First-principles data

Zr2InAl2 (P4/mbm)
functional: DFT (r2SCAN)
remark: metallic, and in good metals electrons carry most of the heat
B/G ratio: 1.55
longitudinal sound velocity: 5.80 km s⁻¹
speed of sound (transverse waves): 3.42 km s⁻¹
mean acoustic wave velocity: 3.79 km s⁻¹
Debye temperature (Θ_D): 416 K
amorphous limit of the lattice thermal conductivity: 0.96 W/(m·K)

SrLa₂GeN₄ (Cmcm)
functional: DFT (r2SCAN)
B/G ratio: 2.18
longitudinal sound velocity: 5.40 km s⁻¹
speed of sound (transverse waves): 2.88 km s⁻¹
mean acoustic wave velocity: 3.22 km s⁻¹
Debye temperature (Θ_D): 371 K
amorphous limit of the lattice thermal conductivity: 0.93 W/(m·K)

BaLaIn₂ (P4/mmm)
functional: DFT (r2SCAN)
remark: metallic, and in good metals electrons carry most of the heat
B/G ratio: 2.00
longitudinal sound velocity: 3.12 km s⁻¹
speed of sound (transverse waves): 1.71 km s⁻¹
mean acoustic wave velocity: 1.91 km s⁻¹
Debye temperature (Θ_D): 174 K
amorphous limit of the lattice thermal conductivity: 0.34 W/(m·K)

AuPO4 (C2/c)
functional: DFT (r2SCAN)
B/G ratio: 1.77
longitudinal sound velocity: 3.18 km s⁻¹
speed of sound (transverse waves): 1.80 km s⁻¹
mean acoustic wave velocity: 2.00 km s⁻¹
Debye temperature (Θ_D): 246 K
amorphous limit of the lattice thermal conductivity: 0.64 W/(m·K)

Tb₂Ni₂Sn (P4/mbm)
functional: DFT (r2SCAN)
remark: metallic, and in good metals electrons carry most of the heat
B/G ratio: 2.51
longitudinal sound velocity: 3.91 km s⁻¹
speed of sound (transverse waves): 1.99 km s⁻¹
mean acoustic wave velocity: 2.23 km s⁻¹
Debye temperature (Θ_D): 246 K
amorphous limit of the lattice thermal conductivity: 0.60 W/(m·K)

Sr2HfVO6 (C2/m)
functional: r2SCAN+U
B/G ratio: 1.86
longitudinal sound velocity: 6.71 km s⁻¹
speed of sound (transverse waves): 3.76 km s⁻¹
mean acoustic wave velocity: 4.18 km s⁻¹
Debye temperature (Θ_D): 535 K
amorphous limit of the lattice thermal conductivity: 1.5 W/(m·K)

Mg₅Zn₄Al₄ (I4/m)
functional: DFT (r2SCAN)
remark: metallic, and in good metals electrons carry most of the heat
B/G ratio: 2.58
longitudinal sound velocity: 5.19 km s⁻¹
speed of sound (transverse waves): 2.62 km s⁻¹
mean acoustic wave velocity: 2.94 km s⁻¹
Debye temperature (Θ_D): 334 K
amorphous limit of the lattice thermal conductivity: 0.84 W/(m·K)

Mg₉Sn₅ (R3̄)
functional: DFT (r2SCAN)
remark: metallic, and in good metals electrons carry most of the heat
B/G ratio: 1.50
longitudinal sound velocity: 4.71 km s⁻¹
speed of sound (transverse waves): 2.80 km s⁻¹
mean acoustic wave velocity: 3.10 km s⁻¹
Debye temperature (Θ_D): 319 K
amorphous limit of the lattice thermal conductivity: 0.69 W/(m·K)

Sc3Sb2Se (Immm)
functional: DFT (r2SCAN)
remark: metallic, and in good metals electrons carry most of the heat
B/G ratio: 1.60
longitudinal sound velocity: 5.06 km s⁻¹
speed of sound (transverse waves): 2.95 km s⁻¹
mean acoustic wave velocity: 3.27 km s⁻¹
Debye temperature (Θ_D): 339 K
amorphous limit of the lattice thermal conductivity: 0.74 W/(m·K)

Ca2Au3Si (Pmm2)
functional: DFT (r2SCAN)
remark: metallic, and in good metals electrons carry most of the heat
B/G ratio: 2.35
longitudinal sound velocity: 3.50 km s⁻¹
speed of sound (transverse waves): 1.82 km s⁻¹
mean acoustic wave velocity: 2.04 km s⁻¹
Debye temperature (Θ_D): 217 K
amorphous limit of the lattice thermal conductivity: 0.51 W/(m·K)

C₆H₄ClCu₂N₅ (Cc)
functional: r2SCAN+rVV10
B/G ratio: 2.01
longitudinal sound velocity: 4.95 km s⁻¹
speed of sound (transverse waves): 2.71 km s⁻¹
mean acoustic wave velocity: 3.02 km s⁻¹
Debye temperature (Θ_D): 408 K
amorphous limit of the lattice thermal conductivity: 1.2 W/(m·K)

NaMgRhF₆ (P3̄1c)
functional: DFT (r2SCAN)
B/G ratio: 1.95
longitudinal sound velocity: 4.56 km s⁻¹
speed of sound (transverse waves): 2.52 km s⁻¹
mean acoustic wave velocity: 2.81 km s⁻¹
Debye temperature (Θ_D): 358 K
amorphous limit of the lattice thermal conductivity: 0.98 W/(m·K)